Computed values

1. AgCu4LuS4 (No. 14): HSE06 cell volume V (40 atoms) 672.8 Å³
2. MgIr2Zn6 (R-3m): PET-OMat-S (machine-learned potential) unit-cell volume (hexagonal axes, 27 atoms) 390.7 Å³, volume per atom 14.47 Å³
3. B4MnV (No. 191): r2SCAN volume of the conventional unit cell (Z = 3) 142.7 Å³
4. AgAl2CuS4 (No. 82): rev-vdW-DF2 unit cell volume (16 atoms) 317.4 Å³
5. Ag5F4Br (I4/m): PBEsol cell volume 314.3 Å³, number of formula units Z 2
6. LaCeCu2Si2 (P-6m2): r2SCAN (remark: doubtful) cell volume 251.9 Å³, number of formula units Z 2
7. ordered Sn0.5Si0.5C (No. 122): PET-OMat-S (machine-learned potential) conventional cell volume (16 atoms) 209.7 Å³, volume per atom 13.10 Å³
8. Cs2O10Sc2Sn3 (No. 12): r2SCAN unit cell volume 501.8 Å³, number of atoms in the cell 34
9. Ca2MgZn3 (No. 166): BLYP cell volume (hexagonal axes) 415.8 Å³, number of formula units Z 3
10. L21 Ru2SnTi: SOGGA11 volume of the conventional unit cell (Z = 4) 252.1 Å³
11. TiInF6 (R-3m): optPBE-vdW cell volume (hexagonal axes, 24 atoms) 309.2 Å³, volume per atom 12.88 Å³
12. rutile NbO2 (P42/mnm): PBE unit cell volume (Z = 2) 72.00 Å³
13. Li8Na4SbSn3 (No. 139): r2SCAN volume of the conventional unit cell (Z = 2) 649.0 Å³
14. lithium pertechnetate (No. 227): PBEsol unit cell volume 644.6 Å³, number of atoms in the cell 48
15. Sr2Pd(OH)8 (P21/c): r2SCAN volume of the unit cell 359.1 Å³, number of formula units Z 2
16. NbO8VY2 (No. 119): r2SCAN cell volume 335.0 Å³, number of formula units Z 2